DFT results

CdInPSe (space group #160), holes / HSE06 + spin-orbit coupling / Seebeck coefficient α for a doping density of 1e+18/cm³ at 300 K: 454 μV/K / Seebeck coefficient α for a doping density of 1e+19/cm³ at 300 K: 270 μV/K / Seebeck coefficient α for a doping density of 1e+20/cm³ at 300 K: 128 μV/K / Seebeck coefficient α for a doping density of 1e+21/cm³ at 300 K: 51 μV/K
Ca3Te2S (space group P-3m1), holes / r2SCAN + spin-orbit coupling / Seebeck coefficient α for a doping density of 1e+18/cm³ at 300 K: 388 μV/K / Seebeck coefficient α for a doping density of 1e+19/cm³ at 300 K: 201 μV/K / Seebeck coefficient α for a doping density of 1e+20/cm³ at 300 K: 70 μV/K / Seebeck coefficient α for a doping density of 1e+21/cm³ at 300 K: 25 μV/K
Ba$_2$Ag$_2$ZnO$_2$Se$_2$ (space group #64), electrons / r2SCAN + spin-orbit coupling / Seebeck coefficient α for a doping density of 1e+18/cm³ at 300 K: -331 μV/K / Seebeck coefficient α for a doping density of 1e+19/cm³ at 300 K: -151 μV/K / Seebeck coefficient α for a doping density of 1e+20/cm³ at 300 K: -42 μV/K
TaPtGa (space group F-43m), holes / HSE06 + spin-orbit coupling / Seebeck coefficient α for a doping density of 1e+18/cm³ at 300 K: 579 μV/K / Seebeck coefficient α for a doping density of 1e+19/cm³ at 300 K: 382 μV/K / Seebeck coefficient α for a doping density of 1e+20/cm³ at 300 K: 193 μV/K / Seebeck coefficient α for a doping density of 1e+21/cm³ at 300 K: 63 μV/K
Ag$_3$CuIn$_4$Te$_8$ (space group #81), electrons / r2SCAN + spin-orbit coupling (remark: The undoped crystal's own electrons and holes change the coefficient by 10 μV/K or more up to 10¹⁸ per cm³ at 600 K and up to 10¹⁸ at 900 K, and the second set's often at heavier doping and lower temperature too. Those values hang on the gap, and on giving electrons and holes the same relaxation time. r2SCAN usually makes a gap too narrow. HSE06 gives these bands a gap of 0.77 eV) / Seebeck coefficient α for a doping density of 1e+18/cm³ at 300 K: -143 μV/K / Seebeck coefficient α for a doping density of 1e+19/cm³ at 300 K: -50 μV/K
CaSn$_5$Se$_6$ (space group #12), electrons / HSE06 + spin-orbit coupling / Seebeck coefficient α for a doping density of 1e+18/cm³ at 300 K: -326 μV/K / Seebeck coefficient α for a doping density of 1e+19/cm³ at 300 K: -184 μV/K / Seebeck coefficient α for a doping density of 1e+20/cm³ at 300 K: -82 μV/K / Seebeck coefficient α for a doping density of 1e+21/cm³ at 300 K: -24 μV/K
YMoB$_4$ (space group #55), holes / r2SCAN + spin-orbit coupling (remark: The undoped crystal's own electrons and holes change the coefficient by 10 μV/K or more up to 10¹⁸ per cm³ at 300 K, up to 10¹⁹ at 600 K and up to 10²⁰ at 900 K, and the second set's often at heavier doping and lower temperature too. Those values, of which some even have their sign reversed, hang on the gap, and on giving electrons and holes the same relaxation time. r2SCAN usually makes a gap too narrow. HSE06 gives these bands a gap of 0.54 eV) / Seebeck coefficient α for a doping density of 1e+18/cm³ at 300 K: 545 μV/K / Seebeck coefficient α for a doping density of 1e+19/cm³ at 300 K: 362 μV/K / Seebeck coefficient α for a doping density of 1e+20/cm³ at 300 K: 173 μV/K / Seebeck coefficient α for a doping density of 1e+21/cm³ at 300 K: 31 μV/K
Ba2Bi2O5 (space group P4/mmm), holes / HSE06 + spin-orbit coupling / Seebeck coefficient α for a doping density of 1e+18/cm³ at 300 K: -23 μV/K / Seebeck coefficient α for a doping density of 1e+19/cm³ at 300 K: -20 μV/K / Seebeck coefficient α for a doping density of 1e+20/cm³ at 300 K: 18 μV/K
CuInTe2 (space group I-42d), holes / HSE06 + spin-orbit coupling / Seebeck coefficient α for a doping density of 1e+18/cm³ at 300 K: 431 μV/K / Seebeck coefficient α for a doping density of 1e+19/cm³ at 300 K: 241 μV/K / Seebeck coefficient α for a doping density of 1e+20/cm³ at 300 K: 88 μV/K / Seebeck coefficient α for a doping density of 1e+21/cm³ at 300 K: 27 μV/K
Ag$_2$PtF$_6$ (space group #148), holes / r2SCAN + spin-orbit coupling (remark: The holes are so heavy that they may hop rather than move in bands, which the calculation assumes) / Seebeck coefficient α for a doping density of 1e+18/cm³ at 300 K: 843 μV/K / Seebeck coefficient α for a doping density of 1e+19/cm³ at 300 K: 645 μV/K / Seebeck coefficient α for a doping density of 1e+20/cm³ at 300 K: 447 μV/K / Seebeck coefficient α for a doping density of 1e+21/cm³ at 300 K: 248 μV/K
double perovskite Ba$_2$ScSbO$_6$, holes / HSE06 + spin-orbit coupling / Seebeck coefficient α for a doping density of 1e+18/cm³ at 300 K: 734 μV/K / Seebeck coefficient α for a doping density of 1e+19/cm³ at 300 K: 536 μV/K / Seebeck coefficient α for a doping density of 1e+20/cm³ at 300 K: 339 μV/K / Seebeck coefficient α for a doping density of 1e+21/cm³ at 300 K: 154 μV/K
Ge$_4$As$_2$Te$_7$ (space group #166), electrons / r2SCAN + spin-orbit coupling (remark: The undoped crystal's own electrons and holes change the coefficient by 10 μV/K or more up to 10¹⁹ per cm³ at 300 K, up to 10²⁰ at 600 K and up to 10²⁰ at 900 K, and the second set's often at heavier doping and lower temperature too. Those values, of which some even have their sign reversed, hang on the gap, and on giving electrons and holes the same relaxation time. r2SCAN can close a real gap) / Seebeck coefficient α for a doping density of 1e+19/cm³ at 300 K: -170 μV/K / Seebeck coefficient α for a doping density of 1e+20/cm³ at 300 K: -106 μV/K / Seebeck coefficient α for a doping density of 1e+21/cm³ at 300 K: -54 μV/K
1T-hafnium(IV) sulfide, electrons / r2SCAN + spin-orbit coupling (remark: The undoped crystal's own electrons and holes change the coefficient by 10 μV/K or more up to 10¹⁸ per cm³ at 900 K, and the second set's often at heavier doping and lower temperature too. Those values hang on the gap, and on giving electrons and holes the same relaxation time. r2SCAN usually makes a gap too narrow. HSE06 gives these bands a gap of 1.84 eV) / Seebeck coefficient α for a doping density of 1e+18/cm³ at 300 K: -602 μV/K / Seebeck coefficient α for a doping density of 1e+19/cm³ at 300 K: -405 μV/K / Seebeck coefficient α for a doping density of 1e+20/cm³ at 300 K: -217 μV/K / Seebeck coefficient α for a doping density of 1e+21/cm³ at 300 K: -84 μV/K
Zn$_3$Al$_2$SeS$_5$ (space group #146), holes / r2SCAN + spin-orbit coupling / Seebeck coefficient α for a doping density of 1e+18/cm³ at 300 K: 606 μV/K / Seebeck coefficient α for a doping density of 1e+19/cm³ at 300 K: 409 μV/K / Seebeck coefficient α for a doping density of 1e+20/cm³ at 300 K: 217 μV/K / Seebeck coefficient α for a doping density of 1e+21/cm³ at 300 K: 60 μV/K
Ba$_2$ZnSbN (space group #11), holes / HSE06 + spin-orbit coupling / Seebeck coefficient α for a doping density of 1e+18/cm³ at 300 K: 458 μV/K / Seebeck coefficient α for a doping density of 1e+19/cm³ at 300 K: 265 μV/K / Seebeck coefficient α for a doping density of 1e+20/cm³ at 300 K: 101 μV/K / Seebeck coefficient α for a doping density of 1e+21/cm³ at 300 K: 13 μV/K
AgMg$_2$GaS$_4$ (space group #121), electrons / HSE06 + spin-orbit coupling / Seebeck coefficient α for a doping density of 1e+18/cm³ at 300 K: -312 μV/K / Seebeck coefficient α for a doping density of 1e+19/cm³ at 300 K: -134 μV/K / Seebeck coefficient α for a doping density of 1e+20/cm³ at 300 K: -36 μV/K